Simulation summary

| Compound | Space group | Case | Functional | Remark | Result |
|---|---|---|---|---|---|
| Sr2PtAu | P2_1/m | - | r²SCAN | - | resistivity times mean free path along worst axis 36.6 ×10⁻¹⁶ Ω m² |
| BaSr2Mn2O8 | R3m | - | r2SCAN+rVV10 | doubtful: the cell and its end members may not have kept one structure | energy of mixing from Ba3Mn2O8 and Sr3Mn2O8 in the R-3m structure 18.06 meV/atom |
| CoNbTe5 | Cmcm | - | HSE | - | calculated band gap 0.00 eV |
| KTmS2 | R-3m | holes | r2SCAN with spin–orbit coupling | - | Seebeck coefficient at 900 K (doping 1e+18 per cm³) 704 μV/K; Seebeck coefficient at 900 K (doping 1e+19 per cm³) 506 μV/K; Seebeck coefficient at 900 K (doping 1e+20 per cm³) 313 μV/K; Seebeck coefficient at 900 K (doping 1e+21 per cm³) 148 μV/K |